{"compound": "Rh2Si on Si(001), with segregated Te", "method": "r²SCAN", "interfacial energy σ [J/m²]": 0.51}
{"compound": "VB contact to InAs (001)", "method": "r²SCAN", "interfacial energy σ [J/m²]": 1.93}
{"compound": "Ta2C contact to c-BN (110)", "method": "r²SCAN", "interfacial energy σ [J/m²]": 3.09}
{"compound": "Zr5Ge3 contact to CdSe (0001)", "method": "r²SCAN", "interfacial energy σ [J/m²]": -0.83}
{"compound": "W contact to BeTe (110)", "method": "r²SCAN", "interfacial energy σ [J/m²]": 2.22}
{"compound": "NiGe contact to GaN (10-10)", "method": "r²SCAN", "interfacial energy σ [J/m²]": 1.52}
{"compound": "Ti2N contact to 4H-SiC (0001)", "method": "r²SCAN", "interfacial energy σ [J/m²]": 1.62}
{"compound": "CuAl2 on CdZnTe2(001)", "method": "r²SCAN", "interfacial energy σ [J/m²]": 0.74}
{"compound": "Er3Si5 contact to Si (111), with segregated B", "method": "r²SCAN", "interfacial energy σ [J/m²]": 0.51}
{"compound": "ZrN contact to AlGaAs2 (001)", "method": "r²SCAN", "interfacial energy σ [J/m²]": 1.25}
{"compound": "Be4B contact to GaN (10-10)", "method": "r²SCAN", "interfacial energy σ [J/m²]": 0.57}
{"compound": "HfSi contact to InAlAs2 (001)", "method": "r²SCAN", "interfacial energy σ [J/m²]": 0.682}
{"compound": "LaPb3 contact to 3C-SiC (001)", "method": "r²SCAN", "interfacial energy σ [J/m²]": 1.69}
{"compound": "ScPt3 contact to GaN (0001)", "method": "r²SCAN", "interfacial energy σ [J/m²]": 1.40}
{"compound": "La contact to SiGe (001)", "method": "r²SCAN", "interfacial energy σ [J/m²]": -2.47}
{"compound": "V3Si contact to AlSb (001)", "method": "r²SCAN", "interfacial energy σ [J/m²]": 1.53}
{"compound": "Gd contact to Ga2AsSb (001)", "method": "r²SCAN", "interfacial energy σ [J/m²]": -3.25}
{"compound": "Hf3Rh5 on AlGaN2(0001)", "method": "r²SCAN", "interfacial energy σ [J/m²]": 1.53}
{"compound": "ErH2 contact to c-BN (001)", "method": "r²SCAN", "interfacial energy σ [J/m²]": 3.12}
{"compound": "Ta contact to β-Ga2O3 (100)", "method": "r²SCAN", "interfacial energy σ [J/m²]": -1.61}
{"compound": "PdSi contact to AlAs (001)", "method": "r²SCAN", "interfacial energy σ [J/m²]": 0.82}
{"compound": "Cu/W", "method": "r²SCAN", "interfacial energy γ [J/m²]": 1.34, "separation work per unit interface area [J/m²]": 3.78}
{"compound": "ZrCu5 contact to Si (111)", "method": "r²SCAN", "interfacial energy σ [J/m²]": 0.28}
{"compound": "Ga contact to AlN (10-10)", "method": "r²SCAN", "interfacial energy σ [J/m²]": 1.80}